First-principles data

Cs4TeSeS4 (Cm) / N12 (remark: doubtful: it includes the strain energy of another functional's geometry) / enthalpy of mixing ΔH_mix from the Cmc21 end members Cs2SeS2 and Cs2TeS2 0.218 meV/atom